{"formula": "CrNi9Al2", "sg": "P4/mmm", "xc": "r2SCAN", "perceptual lightness L*": 86, "a* (CIELAB colour)": 0.00, "b* coordinate in CIELAB colour space": 3, "C*_ab": 3}
{"formula": "La3MgN", "sg": "Pm-3m", "xc": "r²SCAN+rVV10", "perceptual lightness L*": 80, "a* (CIELAB colour)": -1, "b* coordinate in CIELAB colour space": 3, "C*_ab": 3}
{"formula": "Sr2Au3In4Sn", "sg": "P-4m2", "xc": "r2SCAN", "perceptual lightness L*": 80, "a* (CIELAB colour)": 4, "b* coordinate in CIELAB colour space": 3, "C*_ab": 5}
{"formula": "CsCl-type YIr", "xc": "r2SCAN", "perceptual lightness L*": 80, "a* (CIELAB colour)": 4, "b* coordinate in CIELAB colour space": 32, "C*_ab": 32}
{"formula": "Hf2Ni3Zn", "sg": "P4mm", "xc": "r2SCAN", "perceptual lightness L*": 74, "a* (CIELAB colour)": 0.00, "b* coordinate in CIELAB colour space": -1, "C*_ab": 1}
{"formula": "NiRu2Pt2", "sg": "I4/mmm", "xc": "r2SCAN", "perceptual lightness L*": 89, "a* (CIELAB colour)": 0.00, "b* coordinate in CIELAB colour space": 1, "C*_ab": 1}
{"formula": "Y5ZnSe4", "sg": "I4/m", "xc": "r2SCAN", "perceptual lightness L*": 67, "a* (CIELAB colour)": 2, "b* coordinate in CIELAB colour space": 8, "C*_ab": 8}
{"formula": "BaAu2Zn5", "sg": "Immm", "xc": "r2SCAN", "perceptual lightness L*": 88, "a* (CIELAB colour)": -1, "b* coordinate in CIELAB colour space": 1, "C*_ab": 2}
{"formula": "Ca3Cu2Ag4", "sg": "C2/m", "xc": "r2SCAN", "perceptual lightness L*": 88, "a* (CIELAB colour)": -4, "b* coordinate in CIELAB colour space": 7, "C*_ab": 8}
{"formula": "WNiPd", "sg": "Cmcm", "xc": "r2SCAN", "perceptual lightness L*": 81, "a* (CIELAB colour)": 0.00, "b* coordinate in CIELAB colour space": 0.00, "C*_ab": 0.00}
{"formula": "V4InC2S", "sg": "P-6m2", "xc": "r2SCAN", "perceptual lightness L*": 75, "a* (CIELAB colour)": 2, "b* coordinate in CIELAB colour space": -1, "C*_ab": 2}
{"formula": "Y3NbPt12", "sg": "P4/mmm", "xc": "r2SCAN", "perceptual lightness L*": 81, "a* (CIELAB colour)": 1, "b* coordinate in CIELAB colour space": -2, "C*_ab": 3}
{"formula": "La2YMgCo", "sg": "P4/mmm", "xc": "r2SCAN", "perceptual lightness L*": 78, "a* (CIELAB colour)": 2, "b* coordinate in CIELAB colour space": 4, "C*_ab": 4}
{"formula": "TaV4Fe5", "sg": "P4/mmm", "xc": "r2SCAN", "perceptual lightness L*": 75, "a* (CIELAB colour)": 3, "b* coordinate in CIELAB colour space": -3, "C*_ab": 4}
{"formula": "NaV2Cl6", "sg": "C2/m", "xc": "r²SCAN+U", "perceptual lightness L*": 39, "a* (CIELAB colour)": -3, "b* coordinate in CIELAB colour space": 0.00, "C*_ab": 3}
{"formula": "MgHfNi2", "sg": "P4/mmm", "xc": "r2SCAN", "perceptual lightness L*": 70, "a* (CIELAB colour)": 3, "b* coordinate in CIELAB colour space": -1, "C*_ab": 3}
{"formula": "Hf2MnCu", "sg": "P4/mmm", "xc": "r2SCAN", "perceptual lightness L*": 74, "a* (CIELAB colour)": -3, "b* coordinate in CIELAB colour space": 8, "C*_ab": 8}
{"formula": "La4PtPS2", "sg": "P2/m", "xc": "r²SCAN+rVV10", "perceptual lightness L*": 53, "a* (CIELAB colour)": -5, "b* coordinate in CIELAB colour space": -7, "C*_ab": 9}
{"formula": "La3As2Te", "sg": "Immm", "xc": "r²SCAN+rVV10", "perceptual lightness L*": 63, "a* (CIELAB colour)": 0.00, "b* coordinate in CIELAB colour space": 1, "C*_ab": 1}
{"formula": "Ca3Au9Sn2", "sg": "Immm", "xc": "r2SCAN", "perceptual lightness L*": 86, "a* (CIELAB colour)": 0.00, "b* coordinate in CIELAB colour space": 5, "C*_ab": 5}
{"formula": "SrSc(BO3)2", "sg": "R-3", "xc": "r2SCAN", "perceptual lightness L*": 20, "a* (CIELAB colour)": 12, "b* coordinate in CIELAB colour space": -9, "C*_ab": 15}
{"formula": "Sr2Mg3AgSn4", "sg": "P-4m2", "xc": "r2SCAN", "perceptual lightness L*": 72, "a* (CIELAB colour)": 1, "b* coordinate in CIELAB colour space": -12, "C*_ab": 12}
{"formula": "MoPd2Ag", "sg": "P4/mmm", "xc": "r2SCAN", "perceptual lightness L*": 81, "a* (CIELAB colour)": 2, "b* coordinate in CIELAB colour space": -2, "C*_ab": 2}
{"formula": "YScAuIn", "sg": "F-43m", "xc": "r2SCAN", "perceptual lightness L*": 71, "a* (CIELAB colour)": 1, "b* coordinate in CIELAB colour space": -2, "C*_ab": 2}